Computed values

r2SCAN+rVV10 gives In₄SbAs₃ in P2₁/m, monoclinic a net moment per formula unit of 0.00 μB.

DFT (r2SCAN) gives NiCuGe₂O₆ in P1̄, triclinic a net magnetic moment of 0.00 μB/formula unit.

DFT (r2SCAN) gives MnMg₆O₈ in Fm3̄m, cubic a magnetic moment of 0.00 μB per formula unit.

DFT (r2SCAN) predicts that Ca2HgPb in Fm-3m has a net moment of 0.00 μB/formula unit.